Calculated properties

DFT (r2SCAN) gives Cs2SeN2 (R-3m) a lowest optical phonon at the zone centre (negative if imaginary) of 59.80 cm⁻¹.
DFT (r2SCAN) predicts that WMnMoAl (F-43m) (lattice parameters set to WMnFeAl values) has a lowest optical phonon at the zone centre (negative if imaginary) of 239.6 cm⁻¹.
hybrid DFT (HSE06) predicts that gadolinium scandium oxide (Pnma) (-3% [001] uniaxial strain, lateral dimensions fixed) has a lowest optical phonon at the zone centre (negative if imaginary) of 88.85 cm⁻¹.
PET-MAD-S 1.6 (machine-learned potential) gives NbWTiC3 (Amm2) a lowest optical phonon at the zone centre (negative if imaginary) of 109.4 cm⁻¹.
PET-MAD-S 1.6 (machine-learned potential) gives CsRbAu2Br2F4 (Cm) (lattice parameters set to CsRbAu2Cl2F4 values) a lowest optical phonon at the zone centre (negative if imaginary) of 30.73 cm⁻¹.
MACE-MPA-0 (machine-learned potential) gives Ba3HfZr2O9 (P-3m1) a lowest optical phonon at the zone centre (negative if imaginary) of 82.44 cm⁻¹.
BEEF-vdW predicts that KGaSi (P6_3/mmc) has a lowest optical phonon at the zone centre (negative if imaginary) of 28.31 cm⁻¹.
DFT (PBEsol) gives HfTi2V6Mn3 (Immm) (-3.6% biaxial (001) strain at constant perpendicular cell length) a lowest optical phonon at the zone centre (negative if imaginary) of 143.2 cm⁻¹.
PET-OMAD-S (machine-learned potential) gives Pb3MgSeTe3 (Amm2) a lowest optical phonon at the zone centre (negative if imaginary) of 23.65 cm⁻¹.
hybrid DFT (HSE06) gives Ba2SeH2 (P-3m1) a lowest optical phonon at the zone centre (negative if imaginary) of 70.08 cm⁻¹.
DFT (PBEsol) predicts that Ga2Se2Te (I4_1md) (uniaxial [001] strain of -2%) has a lowest optical phonon at the zone centre (negative if imaginary) of 39.15 cm⁻¹, a mean lattice thermal conductivity at 300 K of 1.691 W/(m K), a lattice thermal conductivity across the c axis at 300 K of 1.750 W/(m K), a lattice thermal conductivity along the c axis at 300 K of 1.574 W/(m K) and a mean lattice thermal conductivity at 300 K with a single isotope of each element of 1.709 W/(m K).
r2SCAN+D4 predicts that MgCd3F8 (Immm) has a lowest optical phonon at the zone centre (negative if imaginary) of 14.28 cm⁻¹, a mean electronic relative permittivity of 2.317 and a long-wavelength refractive index (mean over directions) of 1.522.
PET-OMat-S (machine-learned potential) predicts that VTi2SiC4 (P3m1) (-1.5% [11-20] uniaxial strain, lateral dimensions fixed) has a lowest optical phonon at the zone centre (negative if imaginary) of 90.72 cm⁻¹.
hybrid DFT (HSE06) predicts that MAX-phase Zr2InN (biaxially strained by -1.5% in the (0001) plane) has a lowest optical phonon at the zone centre (negative if imaginary) of 66.38 cm⁻¹.
DFT (PBEsol) gives SrPbTeO6 (P312) (strained +1.5% in shear between [0001] and [11-20]) a lowest optical phonon at the zone centre (negative if imaginary) of 85.81 cm⁻¹, a mean electronic relative permittivity of 3.973 and a long-wavelength refractive index (mean over directions) of 1.993.
DFT (PBEsol) predicts that In2Ga2PAs3 (R3m) has a lowest optical phonon at the zone centre (negative if imaginary) of 37.38 cm⁻¹.